DFT results

GeIr2SnTa2 (Pm) was studied in DFT-r2SCAN, where its electron mass (along [101]) equals 0.29 m_e, its electron mass (along [10−1]) equals 0.34 m_e and its electron mass (along b) equals 0.34 m_e.
C2H5N11O2 (P-1) was studied in r2SCAN+rVV10, where its electron mass (at 3° from c) equals 9.3 m_e and its electron mass (at 10° from a) equals 34 m_e.
Within r2SCAN+U, beta-Mn2V2O7 (C2/m) is found to have an electron mass (at 27° from a) of 1.3 m_e, an electron mass (at 27° from the normal to the ab plane) of 4.1 m_e and an electron mass (along b) of 4.3 m_e.
AlMnO8Pa2 (C2/m) was studied in DFT-r2SCAN, where its electron mass (along b) equals 0.93 m_e and its electron mass (along a) equals 8.7 m_e.
Gd5O12Ru2 (C2/m) was studied in DFT-r2SCAN, where its electron mass (at 4° from a) equals 4.0 m_e, its electron mass (along b) equals 17 m_e and its electron mass (at 4° from the normal to the ab plane) equals 19 m_e.
Measurements on Nb2O5 (phase not stated) find an electron mass of 3 m_e (density-of-states). Within DFT-r2SCAN, Nb2O5 (P2_12_12_1) is found to have an electron mass (along a) of 3.5 m_e, an electron mass (along b) of 5.9 m_e and an electron mass (along c) of 6.3 m_e.
Within r2SCAN+rVV10, C16H12BrNO (P-1) is found to have an electron mass (at 4° from a) of 2.9 m_e and an electron mass (at 3° from b) of 9.0 m_e.
C13H12Cl2N4OPb (P-1) was studied in r2SCAN+rVV10, where its electron mass (at 6° from [1−11]) equals 1.5 m_e, its electron mass (at 20° from [1−1−1]) equals 4.6 m_e and its electron mass (at 26° from [110]) equals 12 m_e.